Simulation summary

r²SCAN+SOC predicts that Ta4Ti2C3 in P31m, no. 157 has a volume of the unit cell of 121.7 Å³ and a number of formula units Z of 1.
DFT-PBE gives ZrTiN2 in R-3m, no. 166 a volume of the unit cell (hexagonal axes) of 130.6 Å³ and a number of formula units Z of 3.
DFT-PBEsol predicts that Ca2PtPd in Fm-3m, no. 225 has a volume of the unit cell (Z = 4) of 327.1 Å³.
DFT-r2SCAN predicts that KNaCdTe2 in I-4m2, no. 119 has a volume of the unit cell (Z = 2) of 340.6 Å³.
DFT-r2SCAN gives LiBiCuO3 in P-1, no. 2 a volume of the unit cell of 160.0 Å³ and a number of atoms in the cell of 12.
vdW-DF-C09 gives Cu3In2Bi in Amm2 a volume of the unit cell (12 atoms) of 230.5 Å³.
PET-OMAD-S (machine-learned potential) predicts that LaPtP in P-6m2, no. 187 has a volume of the unit cell (3 atoms) of 61.65 Å³.
DFT (LDA) gives PdAg8 in I4/mmm a volume of the unit cell (18 atoms) of 284.4 Å³ and a volume per atom of 15.80 Å³.
MACE-MPA-0 (machine-learned potential) gives Re2S2TeSe in Imm2, no. 44 a volume of the unit cell of 494.6 Å³ and a number of formula units Z of 4.
DFT-PBE predicts that Ti2Ta2Ni2B in I-4m2, no. 119 has a volume of the unit cell (Z = 8) of 789.6 Å³ and a volume per atom of 14.10 Å³.
DFT-PBE predicts that 2H-Ag has a volume of the unit cell of 35.71 Å³ and a number of atoms in the cell of 2.
DFT-PBEsol gives La3LuO6 in P3m1, no. 156 a volume of the unit cell (Z = 1) of 151.1 Å³.
DFT-r2SCAN predicts that Ni2BH in I4/mcm, no. 140 has a volume of the unit cell of 112.5 Å³ and a number of atoms in the cell of 16.
PET-MAD-S 1.6 (machine-learned potential) predicts that Ge-I has a volume of the unit cell of 184.1 Å³, a number of atoms in the cell of 8 and a volume per atom of 23.01 Å³.
r²SCAN+rVV10 gives CsAg3Hg2SnAs4Se12 in P-42c, no. 112 a volume of the unit cell (Z = 2) of 1296 Å³ and a volume per atom of 28.18 Å³.
DFT-r2SCAN predicts that Rh2In3 in P-3m1, no. 164 has a volume of the unit cell of 95.80 Å³ and a number of atoms in the cell of 5.
r²SCAN0 gives K2BrClF2 in I4mm, no. 107 a volume of the unit cell of 273.9 Å³, a number of atoms in the cell of 12 and a volume per atom of 22.82 Å³.
r²SCAN+U predicts that LiTlNpBr5 in C2/c, no. 15 has a volume of the unit cell (Z = 4) of 1147 Å³.
PBEsol, at 300 K with vibrations, on the crystal relaxed again in that gives W5B21 in P63/m, no. 176 a volume of the unit cell of 443.6 Å³ and a number of atoms in the cell of 52.
rev-vdW-DF2 predicts that WHfS3Se in P3m1 has a volume of the unit cell (Z = 1) of 123.9 Å³.
RPBE predicts that β′-ZnAg has a volume of the unit cell (Z = 1) of 33.69 Å³ and a volume per atom of 16.84 Å³.
r²SCAN+rVV10 predicts that CrPoI in P-3m1, no. 164 has a volume of the unit cell (Z = 2) of 183.1 Å³.
r²SCAN+D3(BJ)-ATM predicts that Y2In2Se3S3 in Cm, no. 8 has a volume of the unit cell of 543.4 Å³ and a number of formula units Z of 2.
DFT-r2SCAN predicts that Ba2SnP2 in Immm, no. 71 has a volume of the unit cell (Z = 2) of 287.5 Å³ and a volume per atom of 28.75 Å³.